Calculated properties

crystal, symmetry, functional, width of the photon-energy range with hyperbolic dispersion [eV], average interband dielectric loss factor ε″ over the 800–2500 nm band
Rh2Zn2B, P4/mbm, r2SCAN, 0.65, 12
AgAu4Zn5, P4/mmm, r2SCAN, 0.00, 14